We ran CHGNet 0.3.0+D3(BJ) (machine-learned potential) on a 2D sheet of MoSeTe (space group P6$_3$mc) (4-layer stack) and found that its cleaving energy is 0.65 J/m^2.